First-principles data

PET-MAD-S 1.6 (machine-learned potential) run on Y6ScInN8 (P2/m, #10) finished: unit cell volume = 224.5 Å³, number of formula units Z = 1